First-principles data

BaLaCuSe3 (#11) by HSE -> average nearest-neighbor distance for selenium atoms 2.673 Å
Pb2SeS3 (#6) by HSE -> average nearest-neighbor distance for selenium atoms 2.216 Å, average nearest-neighbor distance for sulfur atoms 2.119 Å